Calculated properties

r2SCAN run on Ag5Au4Zn2 (space group P2/m) finished: E_hull = 30 meV/atom, cohesive energy = 2.91 eV/atom, D(EF) = 0.26 per eV per atom, bare electronic specific heat coefficient γ = 6.6 mJ/(mol K²), crystal density = 12.85 g cm⁻³, formation energy E_f calculated with spin–orbit coupling (SOC) = -0.101 eV/atom
r2SCAN run on Sr2Au17 (space group R-3m) finished: E_hull = 0.0 meV/atom, cohesive energy = 3.56 eV/atom, D(EF) = 0.21 per eV per atom, bare electronic specific heat coefficient γ = 9.5 mJ/(mol K²), crystal density = 15.45 g cm⁻³, formation energy E_f calculated with spin–orbit coupling (SOC) = -0.304 eV/atom
r2SCAN run on Zr2TiNi2Pd2As4 (space group Pm) finished: E_hull = 14 meV/atom, cohesive energy = 4.95 eV/atom, D(EF) = 0.14 per eV per atom, bare electronic specific heat coefficient γ = 3.7 mJ/(mol K²), crystal density = 7.82 g cm⁻³
r2SCAN run on La4Pt2In (space group Pbam) finished: E_hull = 100 meV/atom, cohesive energy = 5.07 eV/atom, D(EF) = 0.67 per eV per atom, bare electronic specific heat coefficient γ = 10.99 mJ/(mol K²), crystal density = 8.64 g cm⁻³, formation energy E_f calculated with spin–orbit coupling (SOC) = -0.846 eV/atom
r2SCAN+rVV10 run on amorphous Ta2O5-HfO2-Nb2O5 (molar ratio 57.4:36.1:6.6) (remark: a learned potential made the glass) finished: S_vib(300 K) = 2.48 k_B per atom, vibrational zero-point energy = 70.9 meV/atom
PBEsol+DMFT run on infinite-layer SrCuO2 (space group P4/mmm), +2.25% uniaxial strain along [100], other dimensions held finished: γel = 2.640 mJ/(mol K²)
r2SCAN run on Y2RuPt3Ga4 (space group P-4m2) finished: E_hull = 26 meV/atom, cohesive energy = 5.23 eV/atom, D(EF) = 0.43 per eV per atom, bare electronic specific heat coefficient γ = 10.2 mJ/(mol K²), crystal density = 10.4 g cm⁻³, formation energy E_f calculated with spin–orbit coupling (SOC) = -0.930 eV/atom
r2SCAN run on Ti5Nb5Ge6 (space group Amm2) finished: E_hull = 46 meV/atom, cohesive energy = 5.55 eV/atom, D(EF) = 0.68 per eV per atom, bare electronic specific heat coefficient γ = 25.6 mJ/(mol K²), crystal density = 7.27 g cm⁻³
r2SCAN+rVV10 run on Hg2CdS3 (space group Cmc21) finished: phonon contribution to the entropy (T = 50 K) = 64.8 J/(mol K), phonon contribution to the entropy (T = 100 K) = 118.8 J/(mol K), phonon contribution to the entropy (T = 200 K) = 198.6 J/(mol K), phonon contribution to the entropy (T = 298 K) = 252.6 J/(mol K), phonon contribution to the entropy (T = 600 K) = 354.0 J/(mol K), phonon contribution to the entropy (T = 1000 K) = 429.6 J/(mol K)
a learned potential, quasi-harmonic to first order, at constant pressure, without any electrons' part, on a structure that the potential relaxed and DFT didn't run on Sc2BC2 (space group I4/mmm) finished: molar heat capacity Cp at room temperature using a machine-learning force field = 87.0 J/(mol K)
PBEsol+DMFT run on Mn4Al4Si3Ge (space group I4mm) finished: γel = 165.8 mJ/(mol K²)
r2SCAN run on Ta2CrRu5B2 (space group P4/mbm) finished: E_hull = 0.0 meV/atom, cohesive energy = 6.79 eV/atom, D(EF) = 0.35 per eV per atom, bare electronic specific heat coefficient γ = 8.3 mJ/(mol K²), crystal density = 12.31 g cm⁻³, formation energy E_f calculated with spin–orbit coupling (SOC) = -0.467 eV/atom
PBEsol+DMFT run on L10 NiPt (space group P4/mmm), +1.5% shear strain between [001] and [100] finished: γel = 14.102 mJ/(mol K²); vs experimental value: unstrained Pt0.5Ni0.5 (alloy, disordered fcc, Fm-3m): Sommerfeld coefficient 12.81 mJ/(mol K²) (polycrystal, disordered, low-temperature specific heat)
r2SCAN+rVV10 run on C8H7Cl4N2O2 (space group P21/m) finished: E_hull = 259 meV/atom, cohesive energy = 4.57 eV/atom, D(EF) = 0.05 per eV per atom, bare electronic specific heat coefficient γ = 2.5 mJ/(mol K²), crystal density = 1.92 g cm⁻³
r2SCAN run on Cu3Au4 (space group C2/m) finished: E_hull = 78 meV/atom, cohesive energy = 3.60 eV/atom, D(EF) = 0.28 per eV per atom, bare electronic specific heat coefficient γ = 4.55 mJ/(mol K²), crystal density = 15.1 g cm⁻³, formation energy E_f calculated with spin–orbit coupling (SOC) = 0.015 eV/atom
PBEsol+DMFT run on Zr3NbAl2C2 (space group P-3m1), P-3m1 order with 0% unlike pairs finished: γel = 4.752 mJ/(mol K²)
r2SCAN+U run on BaLa2Co3O9 (space group Cm) finished: E_hull = 50 meV/atom, D(EF) = 0.07 per eV per atom, bare electronic specific heat coefficient γ = 2.6 mJ/(mol K²), crystal density = 6.94 g cm⁻³
PBEsol+DMFT run on NiPd4In (space group Cmmm), at 6 GPa finished: γel = 25.704 mJ/(mol K²)
r2SCAN run on InN (space group F-43m) finished: mean coefficient of linear thermal expansion at room temperature = 3.767 ppm/K, overall Grueneisen parameter (T = 300 K) = 0.764, CP(T = 300 K) = 39.02 J/(mol K), standard entropy at 298.15 K = 44.96 J/(mol K); vs experimental value: InN (hexagonal, P63mc): standard entropy 43.5 J/(mol K) (298 K); InN (wurtzite, P63mc): linear thermal expansion coefficient 3.8 10⁻⁶/K (298 K), heat capacity 41.2 J/(mol K) (300 K)
r2SCAN, harmonic, at constant volume run on In2SbP (space group R3m) finished: harmonic heat capacity CV at 298 K (r2SCAN) = 94.0 J/(mol K)
r2SCAN run on TiMo5 (space group Cmmm) finished: E_hull = 28 meV/atom, cohesive energy = 5.56 eV/atom, D(EF) = 0.55 per eV per atom, bare electronic specific heat coefficient γ = 7.80 mJ/(mol K²), crystal density = 9.36 g cm⁻³
PBEsol+DMFT run on Ni2Ag3 (space group I4/mmm) finished: γel = 25.445 mJ/(mol K²)
r2SCAN run on NbMoGe (space group Pnma) finished: E_hull = 59 meV/atom, cohesive energy = 5.63 eV/atom, D(EF) = 0.67 per eV per atom, bare electronic specific heat coefficient γ = 4.74 mJ/(mol K²), crystal density = 8.96 g cm⁻³
r2SCAN run on Mg2InSn3 (space group P4/mmm) finished: E_hull = 121 meV/atom, cohesive energy = 2.61 eV/atom, D(EF) = 0.43 per eV per atom, bare electronic specific heat coefficient γ = 6.12 mJ/(mol K²), crystal density = 5.78 g cm⁻³, formation energy E_f calculated with spin–orbit coupling (SOC) = -0.007 eV/atom
r2SCAN+rVV10 run on amorphous SnO2-Ga2O3-In2O3-ZnO (molar ratio 38.4:18.5:18.5:24.7) (remark: a learned potential made the glass) finished: S_vib(300 K) = 2.51 k_B per atom, vibrational zero-point energy = 65.4 meV/atom
r2SCAN run on Sc4SeS5 (space group C2/m) finished: isochoric heat capacity CV at T = 50 K = 45 J/(mol K), isochoric heat capacity CV at T = 100 K = 127 J/(mol K), isochoric heat capacity CV at T = 200 K = 203 J/(mol K), isochoric heat capacity CV at T = 298 K = 226 J/(mol K), isochoric heat capacity CV at T = 600 K = 243 J/(mol K), isochoric heat capacity CV at T = 1000 K = 247 J/(mol K)
PBEsol+DMFT run on (1 0 0)-oriented Rh8Pd surface (space group I4/mmm), 8.0 Å thick finished: γel = 48.924 mJ/(mol K²)
r2SCAN+rVV10 run on CaY4Te5 (space group I4/m) finished: E_hull = 36 meV/atom, cohesive energy = 4.82 eV/atom, D(EF) = 0.50 per eV per atom, bare electronic specific heat coefficient γ = 11.9 mJ/(mol K²), crystal density = 5.86 g cm⁻³, formation energy E_f calculated with spin–orbit coupling (SOC) = -1.602 eV/atom
r2SCAN run on Y2InSi (space group P21/m) finished: E_hull = 41 meV/atom, cohesive energy = 4.56 eV/atom, D(EF) = 0.64 per eV per atom, bare electronic specific heat coefficient γ = 6.08 mJ/(mol K²), crystal density = 5.31 g cm⁻³
PBEsol+DMFT run on Ta2Nb (space group I4/mmm) finished: γel = 9.795 mJ/(mol K²)
r2SCAN run on Mg3Au4Sn (space group Im-3m) finished: E_hull = 86 meV/atom, cohesive energy = 3.18 eV/atom, D(EF) = 0.29 per eV per atom, bare electronic specific heat coefficient γ = 5.52 mJ/(mol K²), crystal density = 11.01 g cm⁻³, formation energy E_f calculated with spin–orbit coupling (SOC) = -0.427 eV/atom
r2SCAN run on Ca7Rh2Au2 (space group Imm2) finished: E_hull = 28 meV/atom, cohesive energy = 3.45 eV/atom, D(EF) = 0.40 per eV per atom, bare electronic specific heat coefficient γ = 10.2 mJ/(mol K²), crystal density = 5.01 g cm⁻³, formation energy E_f calculated with spin–orbit coupling (SOC) = -0.510 eV/atom